First-principles data

Ba3V2O8(01-12) [R-3m]/NaLuS2(10-14) [R-3m] interface by r²SCAN+rVV10 with HSE06 band edges → valence offset (film less substrate) -2.29 eV, conduction offset (film less substrate) -0.192 eV
amorphous Ga2O3, interstitial Mg (Mg(i)) by DFT-HSE06 (remark: this method failed its lab check; a learned potential made the glass; only 2 of 6 sites gave a value) → standard deviation over sites of the transition level above valence band (+2/+1) 0.16 eV, standard deviation over sites of the transition level above valence band (+1/0) 0.15 eV
CoGaGe in Pnma, Ir substituting for Co, 1 in 8 by DFT-PBEsol → density of states within about 0.4 eV of the Fermi level 0.553 states/eV per atom
GaTe (gallium monotelluride) in C2/m, monoclinic by r²SCAN+rVV10 → layer electron affinity 3.90 eV, layer thickness between outermost nuclei 3.57 Å, layer spacing in the crystal 6.33 Å, shortest contact between layers 4.08 Å
ordered InSb0.5P0.5 in I-42d, tetragonal, n-type carriers by r²SCAN + SOC (remark: The undoped crystal's own electrons and holes change the coefficient by 10 μV/K or more up to 10¹⁸ per cm³ at 900 K, and the second set's often at heavier doping and lower temperature too. Those values hang on the gap, and on giving electrons and holes the same relaxation time. r2SCAN usually makes a gap too narrow. HSE06 gives these bands a gap of 0.69 eV) → Seebeck coefficient at 300 K (doping 1e+18 per cm³) -115 μV/K, Seebeck coefficient at 300 K (doping 1e+19 per cm³) -38 μV/K
Hf2O (hafnium oxide) in P4_2/mnm, tetragonal by rMS-RPBEl → calculated band gap 0.00 eV
Sr6GaN5 in P63/mcm by DFT-r2SCAN → shear modulus 31 GPa, Young's modulus 81 GPa
Ba3ScU2O9 (barium scandium uranium oxide) in Cm, monoclinic by r²SCAN+U → volume 16.2 Å³ per atom
Cs3Pb2SnCl9 in P-3m1 by r²SCAN+rVV10 → energy above hull 28 meV/atom, cohesive energy 3.36 eV/atom, density 3.96 g/cm³, formation energy with spin-orbit coupling -1.730 eV/atom
Tl5UTe5 in P-1 by r²SCAN+rVV10 → nearest neighbours (U–Te) 2.93 Å, nearest neighbours (Tl–Te) 3.24 Å
C13H16I2N4O in P-1, triclinic by r²SCAN+rVV10 → field gradient Vzz (O) -14.3 ×10²¹ V/m², field gradient's asymmetry (O) 0.38, quadrupole coupling size (O) 8.87 MHz, highest NQR line (O) 2.59 MHz
Ru2Ir2Co5Pt intermetallic in C2/m, monoclinic by MACE-MPA-0 (machine-learned potential) → volume 13.0 Å³ per atom
ScHfZr2 intermetallic in R3m, rhombohedral by DFT-r2SCAN → unscreened plasma energy of free electrons 3.74 eV, least unscreened plasma energy over polarisations 2.54 eV, lowest plasmon 15.90 eV, plasmonic quality −ε1/ε2 at 633 nm 0.16, sunlight absorbed by an opaque piece 39 %, daylight through a 10 nm film 24 %
amorphous silicon barium oxide (Si0.75Ba0.25O1.75) by r²SCAN with HSE06's shift (remark: a learned potential made the glass) → calculated Tauc gap 6.308 eV, refractive index at 633 nm 1.583
SrZn2P2(0001) [P-3m1]/Y2SiO5(10-1) [C2/c] interface by r²SCAN+rVV10 with HSE06 band edges → valence offset (film less substrate) 3.60 eV, conduction offset (film less substrate) -1.51 eV
Fe-B-Co-Nb-Cu glass (18 at.% B, 5 at.% Co, 2 at.% Nb and 1 at.% Cu, balance Fe) by DFT-r2SCAN (remark: a learned potential made the glass; some cells are partly ordered; this method failed its lab check) → vibrational thermal conductivity at 300 K 0.93 W/(m K)
CaPtAs (calcium platinum arsenide) in P-6m2, hexagonal by SG4 → density of states within about 0.2 eV of the Fermi level 0.513 states/eV per atom
Cs3K2AgCl6 (cesium potassium silver chloride) in C2/m, monoclinic by r²SCAN+rVV10 → mean electron effective mass 0.45 electron masses
Y2CuSi (yttrium copper silicide) in Amm2, orthorhombic by DFT-r2SCAN → field gradient Vzz (Cu) 4.26 ×10²¹ V/m², field gradient's asymmetry (Cu) 0.11, quadrupole coupling size (Cu) 22.7 MHz, highest NQR line (Cu) 11.4 MHz, field gradient Vzz (Si) -1.26 ×10²¹ V/m², field gradient's asymmetry (Si) 0.21
YSc2Mg intermetallic in P4/mmm, tetragonal by DFT-r2SCAN → states at the Fermi level 0.80 per eV per atom
Bi2SiO5(100) [Cmc2_1]/NaLuS2(10-14) [R-3m] interface by r²SCAN+rVV10 with HSE06 band edges → valence offset (film less substrate) -1.42 eV
InMo3Se3 in P63/m by HSE06 + SOC → undoped Seebeck coefficient (300 K) 8 μV/K, undoped Seebeck coefficient (600 K) 2 μV/K, undoped Seebeck coefficient (900 K) -1 μV/K
Sr2TeBr2 in R-3m, rhombohedral, atomically thin sheet, 1-layer slab by SevenNet-l3i5+D3(BJ) (machine-learned potential) → cleavage energy 0.19 J/m²
Sc2W3O12 (scandium tungstate) in Pbcn, orthorhombic by DFT-r2SCAN → cohesive energy with spin-orbit coupling 6.60 eV/atom